Simulation summary

Compound; Symmetry; Theory; Result
CsTlHfO3; P4/nmm; DFT-HSE06; "volume of the unit cell 249.0 Å³; number of formula units Z 2; volume per atom 20.75 Å³"
FrCsKLaI6; F-43m; DFT-r2SCAN; volume of the unit cell (Z = 4) 2179 Å³
ordered Ba0.5Sr0.25Ca0.25Te; I4/mmm; DFT (LDA); "conventional cell volume 594.3 Å³; number of atoms in the cell 16"
Ba2Sr2Zn; Fmmm; DFT-PBEsol; volume of the unit cell (20 atoms) 895.0 Å³
Ti3IrN; Pm-3m; PET-OMat-S (machine-learned potential); cell volume V (Z = 1) 68.21 Å³
PtPdIr2Si4; Pm; MACE-MPA-0 (machine-learned potential); "unit cell volume 118.2 Å³; number of atoms in the cell 8; volume per atom 14.77 Å³"
Co(CO3)F; C2/c; r2SCAN+U+rVV10; "volume of the conventional unit cell (24 atoms) 249.4 Å³; volume per atom 10.39 Å³"
C2H3N5O2; P212121; r2SCAN+rVV10; "unit cell volume (Z = 4) 442.1 Å³; volume per atom 9.210 Å³"
AgIn2AlF6; Fm-3m; rMS-RPBEl; "unit cell volume 657.2 Å³; number of formula units Z 4"
Li2CuSn; F-43m; DFT-PBEsol; "unit cell volume 239.5 Å³; number of formula units Z 4"
La2PdSi3; C2; OFR2; cell volume V (12 atoms) 257.1 Å³
TlAuO; I-4m2; r2SCAN+rVV10; "volume of the conventional unit cell 495.6 Å³; number of formula units Z 8"
BiInWO6; Pca21; r2SCAN+rVV10; "unit-cell volume 462.2 Å³; number of atoms in the cell 36"
UIr3B2; P6/mmm; DFT-r2SCAN; "volume of the unit cell 81.18 Å³; number of formula units Z 1; volume per atom 13.53 Å³"
Na2CaSnO4; C2/m; DFT-PBEsol; conventional cell volume (Z = 2) 204.2 Å³
Ti4CdAlC2; P-6m2; DFT-PBE; "unit cell volume 116.4 Å³; number of formula units Z 1"
AgMoO2(AsO4); P212121; DFT-r2SCAN; "unit-cell volume 492.8 Å³; number of atoms in the cell 36; volume per atom 13.69 Å³"
Ca3RuFe2O9; P-3m1; SevenNet-0 (machine-learned potential); cell volume (15 atoms) 178.5 Å³
Li6MgO4; P42/nmc; DFT-r2SCAN; "cell volume 195.4 Å³; number of formula units Z 2; volume per atom 8.880 Å³"
α-ZrSi; Pnma; DFT-r2SCAN; "unit cell volume 141.3 Å³; number of formula units Z 4; volume per atom 17.66 Å³"
In3GaN2SbP; Cm; DFT-HSE06; "unit cell volume (16 atoms) 330.6 Å³; volume per atom 20.66 Å³"
Sr2ThIr8PbGe6Si2; P4/mmm; DFT-r2SCAN; "unit-cell volume (20 atoms) 368.8 Å³; volume per atom 18.44 Å³"
Cs5BiF2; Cmcm; r2SCAN+rVV10; volume of the conventional unit cell (32 atoms) 1311 Å³
MgC; Pma2; r2SCAN+rVV10; "unit cell volume 1300 Å³; number of formula units Z 40"